| crystal | symmetry | functional | unit-cell volume [Å³] | number of atoms in the cell |
|---|---|---|---|---|
| LiSr2CuSb2 (lithium strontium copper antimonide) | #187 | GGA-PBEsol | 156.3 | 6 |